1. C18H8Mn2O6 (space group P21/c): r2SCAN+rVV10 shortest H–C bond length 1.08 angstrom, shortest C–O bond length 1.15 angstrom, distance between nearest carbon atoms 1.21 angstrom, shortest Mn–C bond length 1.77 angstrom
2. Fe4Zn (space group Fmmm): r²SCAN distance between nearest iron atoms 2.48 angstrom, distance between nearest zinc atoms 2.49 angstrom
3. O6PtPuRa2 (space group Fm-3m, No. 225): r²SCAN shortest Pt–O bond length 2.04 angstrom, shortest Pu–O bond length 2.21 angstrom, shortest Ra–O bond length 3.01 angstrom
4. AlRuW (space group Cmcm, No. 63): r²SCAN shortest Ru–Al bond length 2.62 angstrom, distance between nearest tungsten atoms 2.62 angstrom